First-principles data

r2SCAN gives GaGe₄Ni₂Sc₄ [C2/m, monoclinic] an abs(CQ) for Ga of 16.3 MHz and a highest pure quadrupole resonance frequency of gallium of 8.67 MHz. r2SCAN predicts that GaRhY [Pnma, orthorhombic] has an abs(CQ) for Ga of 22.1 MHz and a highest pure quadrupole resonance frequency of gallium of 12.3 MHz. r2SCAN+rVV10 gives CaLaS₄Sr₂ [P2/m, monoclinic] an abs(CQ) for La of 7.42 MHz and a highest pure quadrupole resonance frequency of lanthanum of 1.46 MHz. r2SCAN+rVV10 predicts that Bi₂InTe₄ [R3̄m, rhombohedral] has an abs(CQ) for In of 3.99 MHz and a highest pure quadrupole resonance frequency of indium of 0.665 MHz.